Simulation summary

* MoSi2-type Au2Al (I4/mmm, no. 139): DFT-HSE06 conventional cell volume 98.23 Å³, number of formula units Z 2
* Cu3Er3Sb4 (I-43d, no. 220): DFT-r2SCAN cell volume V 856.4 Å³, number of formula units Z 4
* Cu2TaW (P-6m2, no. 187): DFT-PBEsol unit cell volume (Z = 1) 57.52 Å³, volume per atom 14.38 Å³
* Ag3Ge (Pmmn, no. 59): DFT-r2SCAN cell volume 139.1 Å³, number of atoms in the cell 8
* CuRh2Ti (P4/mmm, no. 123): r2SCAN+SOC volume of the conventional unit cell 53.76 Å³, number of atoms in the cell 4
* Zr2Sr2P3Cl3 (Amm2, no. 38): PET-OMAD-S (machine-learned potential) conventional cell volume 475.4 Å³, number of atoms in the cell 20
* Zn5HgSe6 (Pm, no. 6): SevenNet-l3i5 (machine-learned potential) unit-cell volume 297.3 Å³, number of formula units Z 1, volume per atom 24.77 Å³
* stephanite (Ag5SbS4): DFT-PBE unit-cell volume (Z = 4) 892.4 Å³, volume per atom 22.31 Å³
* ScTaO4 (P21/c): DFT-PBE conventional cell volume (24 atoms) 288.2 Å³, volume per atom 12.01 Å³
* ZrSn2S4Te2 (P-3m1, no. 164): rev-vdW-DF2 conventional cell volume (9 atoms) 232.2 Å³
* In8Te2Se3S3 (P3m1, no. 156): DFT (LDA) conventional cell volume 453.5 Å³, number of atoms in the cell 16
* Ti3MoCo2 (Cmmm): PET-OMat-S (machine-learned potential) volume of the conventional unit cell (24 atoms) 337.0 Å³
* Sn6SiC (P3m1, no. 156): BEEF-vdW volume of the conventional unit cell 239.6 Å³, number of atoms in the cell 8
* B4N2PBi (Cm, no. 8): DFT-r2SCAN unit cell volume 214.7 Å³, number of atoms in the cell 16
* RuLu2O5 (C2/m, no. 12): DFT-r2SCAN volume of the conventional unit cell (32 atoms) 399.7 Å³
* MgNbSb (P4/nmm): PET-OMAD-S (machine-learned potential) volume of the unit cell 125.1 Å³, number of atoms in the cell 6